Calculated properties

With r²SCAN, we obtain for the Cd$_{Ga}$-Si$_{Ga}$ complex in Ga1 P1 a lowest total energy found for defects 5.45 Å apart minus that of the nearest pair in the 0 charge state of 0.15 eV.
With r²SCAN, we obtain for the As$_{C}$-B$_{C}$ complex in C (Fd$\bar{3}$m, cubic) a lowest total energy found for defects 2.52 Å apart minus that of the nearest pair in the 0 charge state of -0.15 eV, a lowest total energy found for defects 2.95 Å apart minus that of the nearest pair in the 0 charge state of -0.01 eV and a lowest total energy found for defects 3.56 Å apart minus that of the nearest pair in the 0 charge state of 0.20 eV.
Calculations on the F$_{O}$-Hf$_{Y}$ complex in cubic Y$_{2}$O$_{3}$ (Ia$\bar{3}$, cubic) with r²SCAN yield a lowest total energy found for defects 4.97 Å apart minus that of the nearest pair in the +2 charge state of -0.17 eV and a lowest total energy found for defects 5.23 Å apart minus that of the nearest pair in the +2 charge state of -0.14 eV.
Calculations on the Al$_{Mg}$-Li$_{Mg}$ complex in Mg1 O1 with r²SCAN yield a lowest total energy found for defects 4.21 Å apart minus that of the nearest pair in the 0 charge state of -0.06 eV.